DFT (r2SCAN) gives Hf2ZrFe2Pd2As4 in Pm a volume of 17.4 Å^3/atom.